Simulation summary

Within r2SCAN+rVV10, hexagonal WS₂(0001) on trigonal SiO₂(101̄0) is found to have an interfacial dipole shift of -0.306 eV.